Computed values

PBEsol gives GeSiSn in #12 a volume of the conventional unit cell (12 atoms) of 303.1 Å³ and a volume per atom of 25.26 Å³.

mBEEF predicts that BaTiN2 in I-42d has a cell volume V (Z = 4) of 272.2 Å³.

PBEsol predicts that Sc2ZrTiAg8 in I4/mmm has a unit cell volume of 424.6 Å³ and a number of formula units Z of 2.

PBEsol gives KYZnCl6 in P312 a cell volume V of 256.9 Å³ and a number of atoms in the cell of 9.

rev-vdW-DF2 gives NbMo3Se8 in Imm2 a unit cell volume of 513.2 Å³, a number of atoms in the cell of 24 and a volume per atom of 21.38 Å³.

PET-OMat-S (machine-learned potential) gives ordered ZnS$_{0.5}$Se$_{0.5}$ in #122 a unit cell volume (16 atoms) of 349.6 Å³.

OFR2 predicts that Zn$_{2}$P$_{2}$S$_{6}$ (zinc phosphorus trisulfide) in #12 has a conventional cell volume (Z = 2) of 400.2 Å³ and a volume per atom of 20.01 Å³.

r2SCAN predicts that KLi$_{3}$O$_{2}$ in #12 has a volume of the conventional unit cell of 270.5 Å³ and a number of formula units Z of 4.

HSE06 gives NbTi in #139 a unit cell volume (Z = 8) of 279.6 Å³ and a volume per atom of 17.47 Å³.

HSE06 gives Ag$_{2}$Se$_{4}$Zn in #88 a volume of the conventional unit cell of 612.4 Å³ and a number of atoms in the cell of 28.

MEAM (force field) gives Al$_{3}$CoNi$_{2}$ in #11 (remark: doubtful: it relaxed to a cell whose proportions differ from the given one's by over 8%) a unit cell volume of 143.5 Å³ and a number of atoms in the cell of 12.

r2SCAN gives ordered Sn$_{0.3125}$Ge$_{0.6875}$ in #156 a volume of the conventional unit cell of 424.5 Å³, a number of atoms in the cell of 16 and a volume per atom of 26.53 Å³.